First-principles data

[r²SCAN] Ga4Co3Fe (P4/mmm), (100)-oriented surface, terminated by FeCo3 over 4 Ga and, on the other side, terminated by 4 Ga over FeCo3: γ_avg = 2.19 J m-2, average tensile surface stress (τ11 + τ22)/2 = 2.1 N/m
[r²SCAN] L10-ordered GaMn, (001)-oriented surface, terminated by Ga over Mn and, on the other side, terminated by Mn over Ga: γ_avg = 1.84 J m-2, average tensile surface stress (τ11 + τ22)/2 = 0.0 N/m
[r²SCAN] HfIn (P4/mmm), (100) surface, ending in Hf over In and, on the other side, ending in In over Hf: γ_avg = 1.69 J m-2, average tensile surface stress (τ11 + τ22)/2 = 0.7 N/m
[r²SCAN+U] Nb2CoSr3O9 (C2/m), (201)-oriented surface, terminated by Sr3O3 over CoNb2O6 and, on the other side, terminated by CoNb2O6 over Sr3O3: γ_avg = 1.20 J m-2, filled surface-state position with respect to the VB maximum = 0.13 eV, average tensile surface stress (τ11 + τ22)/2 = 1.7 N/m
[r²SCAN] AgTmSi (P-62m), (10-10)-oriented surface, terminated by a half-occupied layer of Ag over Si and, on the other side, terminated by a half-occupied layer of Ag over AgTmSi: γ_avg = 1.61 J m-2, average tensile surface stress (τ11 + τ22)/2 = 0.8 N/m
[r²SCAN] Ir2NbTiLa (I-4m2), (101)-oriented surface, terminated by Ti over Ir and, on the other side, terminated by La over Nb: γ_avg = 1.91 J m-2, average tensile surface stress (τ11 + τ22)/2 = 2.2 N/m
[r²SCAN] CrPdTeO6 (P4_2nm), (001)-oriented surface, terminated by a half-occupied layer of TeO2 over 2 O and, on the other side, terminated by a half-occupied layer of TeO2 over PdO2: γ_avg = 1.21 J m-2, average tensile surface stress (τ11 + τ22)/2 = 2.2 N/m
[r²SCAN] Pd5SnP (P4/mmm), (001) surface, ending in 2 Pd over P and, on the other side, ending in PdSn over 2 Pd: γ_avg = 1.29 J m-2, average tensile surface stress (τ11 + τ22)/2 = 2.1 N/m
[r²SCAN] Fe4Ta4Si7 (I4/mmm), (101)-oriented surface, terminated by a half-occupied layer of Fe over Ta2Si2 and, on the other side, terminated by a half-occupied layer of Fe over TaSi3: γ_avg = 2.40 J m-2, average tensile surface stress (τ11 + τ22)/2 = 2.1 N/m
[r²SCAN+rVV10] HgCu2GeTe3S (Cm), (100)-oriented surface, terminated by a half-occupied layer of Hg over 3 Te and, on the other side, terminated by a half-occupied layer of Hg over Cu2Ge: γ_avg = 0.53 J m-2, average tensile surface stress (τ11 + τ22)/2 = 0.6 N/m
[r²SCAN] Mg7CuO8 (P4/mmm), (101)-oriented surface, terminated by CuMgO2 over Mg2O2 and, on the other side, terminated by Mg2O2 over Mg2O2 and Mg2O2: γ_avg = 1.77 J m-2, average tensile surface stress (τ11 + τ22)/2 = 1.6 N/m
[r²SCAN+rVV10] hexagonal ZrBaSe3 (P6_3/mmc), (10-11)-oriented surface, terminated by a half-occupied layer of Se over Zr and, on the other side, terminated by a half-occupied layer of Se over BaSe: γ_avg = 0.53 J m-2, average tensile surface stress (τ11 + τ22)/2 = 0.7 N/m
[r²SCAN] BaLi4 (P6_3/mmc), (0001)-oriented surface, terminated by Li over 3 Li and, on the other side, terminated by 3 Li over Li: γ_avg = 0.46 J m-2, average tensile surface stress (τ11 + τ22)/2 = 0.1 N/m
[r²SCAN] TiRh4Zn2Al (P4/mmm), (101) surface, ending in 2 Zn over 2 Rh and, on the other side, ending in 2 Rh over TiAl: γ_avg = 2.57 J m-2, average tensile surface stress (τ11 + τ22)/2 = 2.1 N/m
[r²SCAN] Al14Ca13 (C2/m), (001)-oriented surface, terminated by Al over CaAl2 and, on the other side, terminated by 2 Ca over Al: γ_avg = 0.84 J m-2, average tensile surface stress (τ11 + τ22)/2 = 0.4 N/m
[r²SCAN] Fe3MnB4 (Pm), (100)-oriented surface, terminated by FeB over FeB and MnB and, on the other side, terminated by FeB over MnB: γ_avg = 2.67 J m-2, average tensile surface stress (τ11 + τ22)/2 = 2.5 N/m